KSn₄(PO₄)₃ [F4̄3c]
functional: r²SCAN
electronic permittivity: 3.50